Calculated properties

| crystal | symmetry | method | result |
|---|---|---|---|
| LaY2RhAl3Si2 | Amm2, no. 38 | r2SCAN meta-GGA | net magnetic moment μ 0.00 μ_B/atom |
| Ag2MnGeTe4 | I-42m, no. 121 | r2SCAN+rVV10 | maximum spin moment within an atomic sphere 4.36 Bohr magnetons |
| Sr2SnSbP | P21/m, no. 11 | HSE06 with spin–orbit coupling | intrinsic σ/τ along the most conductive axis at 600 K 0.0050 ×10¹⁸ per Ω m s; intrinsic σ/τ along the most conductive axis at 900 K 0.12 ×10¹⁸ per Ω m s; second-highest principal conductivity over scattering time at 600 K without doping 0.0018 ×10¹⁸ per Ω m s; second-highest principal conductivity over scattering time at 900 K without doping 0.042 ×10¹⁸ per Ω m s; σ3/τ (undoped, 600 K) 0.00073 ×10¹⁸ per Ω m s; σ3/τ (undoped, 900 K) 0.017 ×10¹⁸ per Ω m s |
| K4SrSi3O9 | Ama2, no. 40 | r2SCAN meta-GGA | first-order pressure coefficient of the electronic gap 90.6 meV/GPa; calculated band-gap deformation potential dE_g/d ln V -5.89 eV; calculated direct band gap deformation potential ∂Eg,dir/∂ln V -5.98 eV; B 65.0 GPa |